Simulation summary

| Crystal | Space group | Theory | Result |
|---|---|---|---|
| tetragonal Ba2ErCu3O6 | No. 123 | r²SCAN+U | Vzz(Ba) 14.4 ×10²¹ V/m²; Ba-site field-gradient asymmetry parameter 0.00; magnitude of the Ba quadrupole coupling constant 82.2 MHz; max. NQR freq. (Ba) 41.1 MHz |
| K2Mg(SeO4)2·6H2O | P21/c | r2SCAN meta-GGA | Vzz(K) 0.75 ×10²¹ V/m²; K-site field-gradient asymmetry parameter 0.72; magnitude of the K quadrupole coupling constant 1.10 MHz; max. NQR freq. (K) 0.595 MHz; Vzz(Mg) -1.17 ×10²¹ V/m²; Mg-site field-gradient asymmetry parameter 0.19 |
| triclinic C12H10Br2N2Zn | No. 2 | r²SCAN+rVV10 | Vzz(Zn) -3.66 ×10²¹ V/m²; Zn-site field-gradient asymmetry parameter 1; magnitude of the Zn quadrupole coupling constant 10.8 MHz; max. NQR freq. (Zn) 2.86 MHz |
| Mg6Rh2Pt | P42/mnm | r2SCAN meta-GGA | Vzz(Rh) -1.68 ×10²¹ V/m²; Rh-site field-gradient asymmetry parameter 0.92 |
| tetragonal Rb3TiCl4F2 | No. 139 | r²SCAN+U+rVV10 | Vzz(Ti) -3.23 ×10²¹ V/m²; Ti-site field-gradient asymmetry parameter 0.00; magnitude of the Ti quadrupole coupling constant 19.3 MHz; max. NQR freq. (Ti) 4.14 MHz; Vzz(Cl) 4.74 ×10²¹ V/m²; Cl-site field-gradient asymmetry parameter 0.14 |
| monoclinic BaHgBe2F8 | No. 12 | r2SCAN meta-GGA | Vzz(Ba) -19.2 ×10²¹ V/m²; Ba-site field-gradient asymmetry parameter 0.41; magnitude of the Ba quadrupole coupling constant 110 MHz; max. NQR freq. (Ba) 56.4 MHz; Vzz(Be) 0.102 ×10²¹ V/m²; Be-site field-gradient asymmetry parameter 0.76 |
| trigonal KNaIrF6 | No. 149 | r2SCAN meta-GGA | Vzz(K) -1.03 ×10²¹ V/m²; K-site field-gradient asymmetry parameter 0.00; magnitude of the K quadrupole coupling constant 1.50 MHz; max. NQR freq. (K) 0.751 MHz; Vzz(Na) 0.67 ×10²¹ V/m²; Na-site field-gradient asymmetry parameter 0.00 |
| LiAcTh2N4 | Cmcm | r2SCAN meta-GGA | Vzz(Th) 25.2 ×10²¹ V/m²; Th-site field-gradient asymmetry parameter 0.16; magnitude of the Th quadrupole coupling constant 1897 MHz; max. NQR freq. (Th) 566 MHz |
| cubic ZrNi4Au | No. 216 | r2SCAN meta-GGA | Vzz(Zr) 0.00 ×10²¹ V/m²; Vzz(Ni) -1.13 ×10²¹ V/m²; Ni-site field-gradient asymmetry parameter 0.00; magnitude of the Ni quadrupole coupling constant 4.44 MHz; max. NQR freq. (Ni) 2.22 MHz; Vzz(Au) 0.00 ×10²¹ V/m² |
| monoclinic Cs2RbSbBr6 | No. 14 | r²SCAN+rVV10 | Vzz(Cs) -3.17 ×10²¹ V/m²; Cs-site field-gradient asymmetry parameter 0.36; magnitude of the Cs quadrupole coupling constant 0.263 MHz; max. NQR freq. (Cs) 0.056 MHz; Vzz(Rb) 1.45 ×10²¹ V/m²; Rb-site field-gradient asymmetry parameter 0.84 |
| tetragonal Ti3CoIr2 | No. 123 | r2SCAN meta-GGA | Vzz(Co) 3.37 ×10²¹ V/m²; Co-site field-gradient asymmetry parameter 0.00; magnitude of the Co quadrupole coupling constant 34.2 MHz; max. NQR freq. (Co) 7.33 MHz |
| trigonal HfZr3As2P2 | No. 156 | r2SCAN meta-GGA | Vzz(Hf) -7.63 ×10²¹ V/m²; Hf-site field-gradient asymmetry parameter 0.00; magnitude of the Hf quadrupole coupling constant 622 MHz; max. NQR freq. (Hf) 133 MHz |
| cubic Ti17Al12 | No. 217 | r2SCAN meta-GGA | Vzz(Al) 1.36 ×10²¹ V/m²; Al-site field-gradient asymmetry parameter 0.28; magnitude of the Al quadrupole coupling constant 4.83 MHz; max. NQR freq. (Al) 1.43 MHz |
| monoclinic Ag2Br4Cl | No. 12 | r²SCAN+rVV10 | Vzz(Cl) 17.3 ×10²¹ V/m²; Cl-site field-gradient asymmetry parameter 0.09; magnitude of the Cl quadrupole coupling constant 34.2 MHz; max. NQR freq. (Cl) 17.1 MHz |
| trigonal CsSrMn2I8 | No. 147 | r²SCAN+U+rVV10 | Vzz(Cs) 0.16 ×10²¹ V/m²; Cs-site field-gradient asymmetry parameter 0.00; magnitude of the Cs quadrupole coupling constant 0.013 MHz; max. NQR freq. (Cs) 0.003 MHz; Vzz(Sr) -1.75 ×10²¹ V/m²; Sr-site field-gradient asymmetry parameter 0.00 |
| Ni7AlAs2Te2 | I4/mmm | r2SCAN meta-GGA | Vzz(Al) -0.34 ×10²¹ V/m²; Al-site field-gradient asymmetry parameter 0.00; magnitude of the Al quadrupole coupling constant 1.20 MHz; max. NQR freq. (Al) 0.360 MHz; Vzz(As) -5.69 ×10²¹ V/m²; As-site field-gradient asymmetry parameter 0.00 |
| tetragonal Ag2InBS4 | No. 82 | r2SCAN meta-GGA | Vzz(In) -2.10 ×10²¹ V/m²; In-site field-gradient asymmetry parameter 0.00; magnitude of the In quadrupole coupling constant 39.3 MHz; max. NQR freq. (In) 6.54 MHz; Vzz(B) 0.016 ×10²¹ V/m²; B-site field-gradient asymmetry parameter 0.00 |
| CrRh3Ir12 | P4/mmm | r2SCAN meta-GGA | Vzz(Cr) -0.97 ×10²¹ V/m²; Cr-site field-gradient asymmetry parameter 0.00; magnitude of the Cr quadrupole coupling constant 3.52 MHz; max. NQR freq. (Cr) 1.76 MHz |
| tetragonal YNi2As2 | No. 129 | r2SCAN meta-GGA | Vzz(Y) 0.15 ×10²¹ V/m²; Y-site field-gradient asymmetry parameter 0.00 |
| MgCr2O2(PO4)2 | P1 | r²SCAN+U | Vzz(Mg) -2.23 ×10²¹ V/m²; Mg-site field-gradient asymmetry parameter 0.72; magnitude of the Mg quadrupole coupling constant 10.7 MHz; max. NQR freq. (Mg) 2.98 MHz |
| triclinic C14H10O4N2 | No. 2 | r²SCAN+rVV10 | Vzz(N) -10.9 ×10²¹ V/m²; N-site field-gradient asymmetry parameter 0.38; magnitude of the N quadrupole coupling constant 5.37 MHz; max. NQR freq. (N) 4.53 MHz |
| K2Mn3I8 | C2/m | r²SCAN+U+rVV10 | Vzz(K) -1.31 ×10²¹ V/m²; K-site field-gradient asymmetry parameter 0.01; magnitude of the K quadrupole coupling constant 1.91 MHz; max. NQR freq. (K) 0.957 MHz |
| monoclinic Ti6CO3N2 | No. 12 | r2SCAN meta-GGA | Vzz(C) 0.27 ×10²¹ V/m²; C-site field-gradient asymmetry parameter 0.17; Vzz(N) 0.52 ×10²¹ V/m²; N-site field-gradient asymmetry parameter 0.09; magnitude of the N quadrupole coupling constant 0.259 MHz; max. NQR freq. (N) 0.200 MHz |
| tetragonal CeTa4O12 | No. 139 | r2SCAN meta-GGA | Vzz(Ce) -5.50 ×10²¹ V/m²; Ce-site field-gradient asymmetry parameter 0.00; Vzz(Ta) -27.2 ×10²¹ V/m²; Ta-site field-gradient asymmetry parameter 0.76; magnitude of the Ta quadrupole coupling constant 2082 MHz; max. NQR freq. (Ta) 419 MHz |
| NiIrGa2 | P4/mmm | r2SCAN meta-GGA | Vzz(Ni) -2.30 ×10²¹ V/m²; Ni-site field-gradient asymmetry parameter 0.00; magnitude of the Ni quadrupole coupling constant 9.02 MHz; max. NQR freq. (Ni) 4.51 MHz; Vzz(Ga) -1.25 ×10²¹ V/m²; Ga-site field-gradient asymmetry parameter 0.00 |
| tetragonal YZr2Rh3 | No. 123 | r2SCAN meta-GGA | Vzz(Y) -6.40 ×10²¹ V/m²; Y-site field-gradient asymmetry parameter 0.00; Vzz(Zr) 0.56 ×10²¹ V/m²; Zr-site field-gradient asymmetry parameter 0.00; magnitude of the Zr quadrupole coupling constant 2.40 MHz; max. NQR freq. (Zr) 0.721 MHz |
| orthorhombic Ta5NbRu6 | No. 71 | r2SCAN meta-GGA | Vzz(Nb) -0.79 ×10²¹ V/m²; Nb-site field-gradient asymmetry parameter 0.95; magnitude of the Nb quadrupole coupling constant 6.11 MHz; max. NQR freq. (Nb) 0.939 MHz |
| BaMg2(BO3)2 | P-1 | r2SCAN meta-GGA | Vzz(Ba) 13.2 ×10²¹ V/m²; Ba-site field-gradient asymmetry parameter 0.75; magnitude of the Ba quadrupole coupling constant 75.3 MHz; max. NQR freq. (Ba) 41.0 MHz; Vzz(Mg) 1.84 ×10²¹ V/m²; Mg-site field-gradient asymmetry parameter 0.80 |
| TiRuPdAl | P4mm | r2SCAN meta-GGA | Vzz(Ti) 1.56 ×10²¹ V/m²; Ti-site field-gradient asymmetry parameter 0.00; magnitude of the Ti quadrupole coupling constant 9.34 MHz; max. NQR freq. (Ti) 2.00 MHz; Vzz(Ru) -2.14 ×10²¹ V/m²; Ru-site field-gradient asymmetry parameter 0.00 |
| orthorhombic PbZrS3 | No. 62 | r2SCAN meta-GGA | Vzz(Pb) 19.4 ×10²¹ V/m²; Pb-site field-gradient asymmetry parameter 0.80; Vzz(Zr) -2.31 ×10²¹ V/m²; Zr-site field-gradient asymmetry parameter 0.64; magnitude of the Zr quadrupole coupling constant 9.84 MHz; max. NQR freq. (Zr) 2.76 MHz |
| Zr3Cu2Al | P4/mmm | r2SCAN meta-GGA | Vzz(Cu) -0.69 ×10²¹ V/m²; Cu-site field-gradient asymmetry parameter 0.00; magnitude of the Cu quadrupole coupling constant 3.68 MHz; max. NQR freq. (Cu) 1.84 MHz; Vzz(Al) -2.44 ×10²¹ V/m²; Al-site field-gradient asymmetry parameter 0.00 |
| monoclinic SbTeSe3 | No. 11 | r²SCAN+rVV10 | Vzz(Sb) -22.5 ×10²¹ V/m²; Sb-site field-gradient asymmetry parameter 0.07; magnitude of the Sb quadrupole coupling constant 296 MHz; max. NQR freq. (Sb) 88.6 MHz; Vzz(Te) -59.6 ×10²¹ V/m²; Te-site field-gradient asymmetry parameter 0.10 |